Simulation summary

Compound, Space group, Theory, Result
"rhombohedral PdCoO2 (0001) on top of antifluorite K2Te (110), fit 3", -, r²SCAN+rVV10, shortest interatomic distance across the interface 2.07 angstrom; interfacial dipole energy 4.10 eV
VNpTlCl6, P-31c, r²SCAN+U, theoretical direct gap Eg^dir 2.67 eV; theoretical band gap including spin-orbit coupling 2.74 eV